DFT results

| Compound | Symmetry | Theory | Average volume per atom [A^3/atom] |
|---|---|---|---|
| molybdenum boride Mo3B2 | P4/mbm | SOGGA | 11.1 |